DFT results

formula; space group; functional; result
NiRh3Ga4; Fmmm; r²SCAN; "Vzz at the Ni nucleus -1.37 ×10²¹ V/m²; EFG asymmetry parameter η at the Ni site 0.96; magnitude of e²qQ/h at the Ni site 5.36 MHz; max. NQR freq. (Ni) 3.07 MHz; Vzz at the Ga nucleus -2.03 ×10²¹ V/m²; EFG asymmetry parameter η at the Ga site 0.04"
Na2(UO2)3(P2O7)2; P-1; r²SCAN; "Vzz at the Na nucleus 0.52 ×10²¹ V/m²; EFG asymmetry parameter η at the Na site 0.90; magnitude of e²qQ/h at the Na site 1.31 MHz; max. NQR freq. (Na) 0.738 MHz"
PuIBr; C2/m; r2SCAN+rVV10; "Vzz at the I nucleus 4.79 ×10²¹ V/m²; EFG asymmetry parameter η at the I site 0.50; magnitude of e²qQ/h at the I site 79.7 MHz; max. NQR freq. (I) 22.9 MHz; Vzz at the Br nucleus 2.16 ×10²¹ V/m²; EFG asymmetry parameter η at the Br site 0.79"
Hf2PdZn3; Fmmm; r²SCAN; "Vzz at the Pd nucleus 12.0 ×10²¹ V/m²; EFG asymmetry parameter η at the Pd site 0.04; magnitude of e²qQ/h at the Pd site 191 MHz; max. NQR freq. (Pd) 57.3 MHz"
Ba2TiNbS6; R-3m; r²SCAN; "Vzz at the Ti nucleus -3.49 ×10²¹ V/m²; EFG asymmetry parameter η at the Ti site 0.00; magnitude of e²qQ/h at the Ti site 20.8 MHz; max. NQR freq. (Ti) 4.47 MHz"
Mg5ZnIn; P4/mmm; r²SCAN; "Vzz at the Zn nucleus 2.86 ×10²¹ V/m²; EFG asymmetry parameter η at the Zn site 0.00; magnitude of e²qQ/h at the Zn site 8.44 MHz; max. NQR freq. (Zn) 2.53 MHz; Vzz at the In nucleus 5.69 ×10²¹ V/m²; EFG asymmetry parameter η at the In site 0.00"
RbKH2Br4; I422; r2SCAN+rVV10; "Vzz at the Br nucleus 26.5 ×10²¹ V/m²; EFG asymmetry parameter η at the Br site 0.10; magnitude of e²qQ/h at the Br site 198 MHz; max. NQR freq. (Br) 99.2 MHz"
Tl2U2SnSe6; C2/m; r2SCAN+rVV10; "Vzz at the Tl nucleus -5.18 ×10²¹ V/m²; EFG asymmetry parameter η at the Tl site 0.01; Vzz at the Sn nucleus -1.72 ×10²¹ V/m²; EFG asymmetry parameter η at the Sn site 0.10"
AgNiSe2; P63/mmc; r²SCAN; "Vzz at the Ag nucleus -17.3 ×10²¹ V/m²; EFG asymmetry parameter η at the Ag site 0.00; Vzz at the Ni nucleus 2.54 ×10²¹ V/m²; EFG asymmetry parameter η at the Ni site 0.00; magnitude of e²qQ/h at the Ni site 9.94 MHz; max. NQR freq. (Ni) 4.97 MHz"
Ba2SeS; I4_1/amd; r2SCAN+rVV10; "Vzz at the S nucleus -0.60 ×10²¹ V/m²; EFG asymmetry parameter η at the S site 0.00; magnitude of e²qQ/h at the S site 1.01 MHz; max. NQR freq. (S) 0.505 MHz"
Na2Cd2O3; P21/c; r²SCAN; "Vzz at the Na nucleus 1.73 ×10²¹ V/m²; EFG asymmetry parameter η at the Na site 0.63; magnitude of e²qQ/h at the Na site 4.34 MHz; max. NQR freq. (Na) 2.31 MHz; Vzz at the Cd nucleus 14.4 ×10²¹ V/m²; EFG asymmetry parameter η at the Cd site 0.53"
C15H13Cl3EuN3O; P-1; r2SCAN+rVV10; "Vzz at the O nucleus -13.9 ×10²¹ V/m²; EFG asymmetry parameter η at the O site 0.74; magnitude of e²qQ/h at the O site 8.61 MHz; max. NQR freq. (O) 2.38 MHz"
Cs4Ag6S5; P31m; r2SCAN+rVV10; "Vzz at the Ag nucleus -22.2 ×10²¹ V/m²; EFG asymmetry parameter η at the Ag site 0.06"
C32H36N8O2Tl2; P-1; r2SCAN+rVV10; "Vzz at the Tl nucleus -118 ×10²¹ V/m²; EFG asymmetry parameter η at the Tl site 0.09; Vzz at the O nucleus 15.6 ×10²¹ V/m²; EFG asymmetry parameter η at the O site 0.99; magnitude of e²qQ/h at the O site 9.66 MHz; max. NQR freq. (O) 2.56 MHz"
PbYInBr6; P-31c; r2SCAN+rVV10; "Vzz at the Pb nucleus 3.31 ×10²¹ V/m²; EFG asymmetry parameter η at the Pb site 0.00; Vzz at the Y nucleus -0.137 ×10²¹ V/m²; EFG asymmetry parameter η at the Y site 0.00; Vzz at the In nucleus 0.74 ×10²¹ V/m²; EFG asymmetry parameter η at the In site 0.00"
Cm4Si3S12; R3c; r²SCAN; "Vzz at the Si nucleus 2.01 ×10²¹ V/m²; EFG asymmetry parameter η at the Si site 0.77"
Y2PdZn; P2_1/m; r²SCAN; "Vzz at the Pd nucleus 7.84 ×10²¹ V/m²; EFG asymmetry parameter η at the Pd site 0.71; magnitude of e²qQ/h at the Pd site 125 MHz; max. NQR freq. (Pd) 34.7 MHz; Vzz at the Zn nucleus 5.24 ×10²¹ V/m²; EFG asymmetry parameter η at the Zn site 0.10"
CoSbTe; Pmn2_1; r²SCAN; "Vzz at the Co nucleus -1.13 ×10²¹ V/m²; EFG asymmetry parameter η at the Co site 0.94; magnitude of e²qQ/h at the Co site 11.5 MHz; max. NQR freq. (Co) 2.24 MHz; Vzz at the Sb nucleus 30.0 ×10²¹ V/m²; EFG asymmetry parameter η at the Sb site 0.10"
(HCl)2(Br2); P-1; r2SCAN+rVV10; "Vzz at the H nucleus 2.21 ×10²¹ V/m²; EFG asymmetry parameter η at the H site 0.03; magnitude of e²qQ/h at the H site 0.153 MHz; max. NQR freq. (H) 0.116 MHz; Vzz at the Br nucleus 101 ×10²¹ V/m²; EFG asymmetry parameter η at the Br site 0.12"
KAtF2; R-3m; r²SCAN; "Vzz at the F nucleus 13.8 ×10²¹ V/m²; EFG asymmetry parameter η at the F site 0.00"
Hf2Ni2Cu; Immm; r²SCAN; "Vzz at the Hf nucleus -2.44 ×10²¹ V/m²; EFG asymmetry parameter η at the Hf site 0.24; magnitude of e²qQ/h at the Hf site 199 MHz; max. NQR freq. (Hf) 42.4 MHz; Vzz at the Ni nucleus 4.78 ×10²¹ V/m²; EFG asymmetry parameter η at the Ni site 0.38"
Fr2MnCl4; I4/mmm; r2SCAN+U+rVV10; "Vzz at the Fr nucleus 0.50 ×10²¹ V/m²; EFG asymmetry parameter η at the Fr site 0.00; Vzz at the Mn nucleus -2.57 ×10²¹ V/m²; EFG asymmetry parameter η at the Mn site 0.00; magnitude of e²qQ/h at the Mn site 20.5 MHz; max. NQR freq. (Mn) 6.15 MHz"
CsZnAcF6; Imma; r²SCAN; "Vzz at the Cs nucleus 7.00 ×10²¹ V/m²; EFG asymmetry parameter η at the Cs site 0.27; magnitude of e²qQ/h at the Cs site 0.581 MHz; max. NQR freq. (Cs) 0.123 MHz; Vzz at the Zn nucleus 5.99 ×10²¹ V/m²; EFG asymmetry parameter η at the Zn site 0.05"
TiVGa; P4/nmm; r²SCAN; "Vzz at the Ti nucleus 0.20 ×10²¹ V/m²; EFG asymmetry parameter η at the Ti site 0.00; magnitude of e²qQ/h at the Ti site 1.22 MHz; max. NQR freq. (Ti) 0.262 MHz; Vzz at the V nucleus 1.67 ×10²¹ V/m²; EFG asymmetry parameter η at the V site 0.00"
CaRhTeO6; P-31c; r²SCAN; "Vzz at the Ca nucleus -1.56 ×10²¹ V/m²; EFG asymmetry parameter η at the Ca site 0.82; magnitude of e²qQ/h at the Ca site 1.53 MHz; max. NQR freq. (Ca) 0.305 MHz; Vzz at the Rh nucleus -17.8 ×10²¹ V/m²; EFG asymmetry parameter η at the Rh site 0.08"
CsRbTl2Br4; P2/m; r2SCAN+rVV10; "Vzz at the Cs nucleus -2.10 ×10²¹ V/m²; EFG asymmetry parameter η at the Cs site 0.76; magnitude of e²qQ/h at the Cs site 0.174 MHz; max. NQR freq. (Cs) 0.035 MHz; Vzz at the Rb nucleus -1.22 ×10²¹ V/m²; EFG asymmetry parameter η at the Rb site 0.51"
RhPaTe2; P21/m; r2SCAN+rVV10; "Vzz at the Rh nucleus 22.4 ×10²¹ V/m²; EFG asymmetry parameter η at the Rh site 0.25"
CaAg4Al6; P-6m2; r²SCAN; "Vzz at the Ca nucleus -1.22 ×10²¹ V/m²; EFG asymmetry parameter η at the Ca site 0.00; magnitude of e²qQ/h at the Ca site 1.21 MHz; max. NQR freq. (Ca) 0.258 MHz"
CaYNi; Cmcm; r²SCAN; "Vzz at the Ni nucleus 4.22 ×10²¹ V/m²; EFG asymmetry parameter η at the Ni site 0.31; magnitude of e²qQ/h at the Ni site 16.5 MHz; max. NQR freq. (Ni) 8.40 MHz"
TiPd6Tl; P4/mmm; r²SCAN; "Vzz at the Ti nucleus -0.09 ×10²¹ V/m²; EFG asymmetry parameter η at the Ti site 0.00; magnitude of e²qQ/h at the Ti site 0.537 MHz; max. NQR freq. (Ti) 0.115 MHz; Vzz at the Tl nucleus 6.22 ×10²¹ V/m²; EFG asymmetry parameter η at the Tl site 0.00"
CsPtUSe3; Cmcm; r2SCAN+rVV10; "Vzz at the Cs nucleus 7.26 ×10²¹ V/m²; EFG asymmetry parameter η at the Cs site 0.34; magnitude of e²qQ/h at the Cs site 0.602 MHz; max. NQR freq. (Cs) 0.128 MHz"
FePd3; I4/mmm; r²SCAN; "Vzz at the Fe nucleus -3.29 ×10²¹ V/m²; EFG asymmetry parameter η at the Fe site 0.00"